formula, space group, method, result
Hf2TiRh3, "P-3m1, trigonal", r²SCAN, absorption of a small sphere in water (400 to 700 nm) 17 μm²/μm³; absorption of a small sphere in water (700 to 1350 nm) 7.4 μm²/μm³
Na3BI6, "C2/m, monoclinic", r²SCAN, magnetic moment 0.00 μB/atom